First-principles data

As measured, BeSe (F-43m) has a band gap of 4.3 eV (adamantine, 300 K). Within HSE06@PBE, zinc-blende BeSe is found to have a calculated energy gap of 3.44 eV. Within GW (G₀W₀@r2SCAN), monoclinic Nb$_2$Br$_7$F$_3$ in C2 (start: r²SCAN) is found to have a calculated energy gap of 3.74 eV. Within r2SCAN, monoclinic Al$_2$Lu$_3$F$_{15}$ in P2/c is found to have a calculated energy gap of 7.12 eV. Within PBE, rhombohedral NaKI$_2$ in R-3m (biaxially strained by -3% in the (0001) plane) is found to have a calculated energy gap of 3.81 eV.